Compound	Space group	System	Theory	Result	experiment
TaV3B6C2	P6/mmm, hexagonal	-	r2SCAN meta-GGA	formation energy from the elements -0.44 eV/atom	-
LuIr2BeSi	I4mm	-	r2SCAN meta-GGA	formation energy from the elements -0.95 eV/atom	-
Li2CoO3	C2/m, monoclinic	double counting: following, kelvin: 600	PBEsol+DMFT at 600 K, paramagnetic	PM-state E_gap (DMFT) 0.0 eV; largest PM-state long-lived site magnetic moment along one axis calculated with DMFT 1.0 μB; maximum instantaneous local moment along a single axis (DMFT) 1.55 μB	-
CrVO5	Pmn21	-	r2SCAN+rVV10	computed energy band gap 1.74 eV	-
Na2Ni3S4	Immm, orthorhombic	-	HSE06 hybrid DFT	computed minimum direct band gap 2.08 eV	-
WMoO6	Pmc21, orthorhombic	ultrathin sheet, thickness of 2 layers	HSE06@PBE	computed energy band gap 2.23 eV	-
Ba2TiSnO6	Fm-3m	-	HSE06 hybrid DFT	computed minimum direct band gap 4.63 eV	-
F–Si(CH2)–O–Si–CH3 surface dimer (ε = +1%)	-	-	VASP (PBE, half hole)	O 1s binding energy shift -0.87 eV; Si 2p XPS shift of the left-hand atom 1.86 eV; Si 2p binding energy shift of the right atom 1.20 eV	-
alpha-quartz SiO2	P3221	-	DFT (PBE)	calculated density 2.49 g/cm³; signed distance to the hull of all other phases (positive above) 10 meV per atom; E_coh 6.38 eV/atom	density 2.65 g/cm³ (β-quartz (low-temperature, trigonal), 298 K), cohesive energy 1851 kJ/mol (quartz, 0 K)
rock-salt calcium selenide	-	biaxially strained by +2% in the (001) plane	DFT (PBE)	V/N 27.4 Å³/atom	-
PbGeTe2	R3m	-	r2SCAN+rVV10	lowest optical phonon frequency 38 1/cm; highest phonon frequency at Γ with the non-analytical term correction 154 1/cm	-
Zr3Cu4Si4	Immm, orthorhombic	-	r2SCAN meta-GGA	formation energy from the elements -0.62 eV/atom	-
NaAs4O6Br	P6/mmm, hexagonal	-	r2SCAN+rVV10	calculated density 4.03 g/cm³; signed distance to the hull of all other phases (positive above) 38 meV per atom; E_coh 4.02 eV/atom	-
Ce2AsO2	P63/mmc, hexagonal	-	r2SCAN meta-GGA	maximum local magnetic moment 0.56 μB; magnetization 0.00 T; unsigned degree of spin polarisation at E_F 0.0 %; energetic preference for ferromagnetism over the lowest-lying alternative ordering -3 meV per magnetic atom	-
GaB2P3	I-4m2, tetragonal	-	MS2	orientationally averaged effective hole mass (harmonic average) 0.289 m0	-
Rb4Pb2Hf3O7	P-1	-	r2SCAN meta-GGA	calculated density 5.75 g/cm³; signed distance to the hull of all other phases (positive above) 40 meV per atom; E_coh 5.48 eV/atom	-